First-principles data

crystal; space group; functional; total spin moment [μB/formula unit]
trigonal Cu7Si2; P-3m1; DFT-r2SCAN; 0.00
tetragonal GdCo4B4; P4_2/nmc; DFT-r2SCAN; 9.60
rhombohedral Bi4Te3S3; R3m; vdW-DF3-opt2; 0.00
GeMnAlO4; Pnma; PBE+U; 0.00